Computed values

SrBiSe3 (P212121, no. 19); r2SCAN+rVV10; computed band gap: 0.70 eV
AgNbF6 (C2/m, no. 12); r²SCAN; 4d orbital population per Ag atom (occupied states): 9.9; Ag 4d-band center vs. VBM (occupied states): -0.61 eV; 4d orbital population per Nb atom (occupied states): 2.2; Nb 4d-band center vs. VBM (occupied states): -5.79 eV; 2p orbital population per F atom (occupied states): 5.5; F 2p-band center vs. VBM (occupied states): -4.30 eV
Sc2Ru5AlB2 (P4/mbm, no. 127); r²SCAN; V/N: 13.1 A^3/atom
η-Nb3Fe3N(100) slab, half a plane of Nb termination above Nb; r²SCAN; surface formation energy: 3.01 J/m2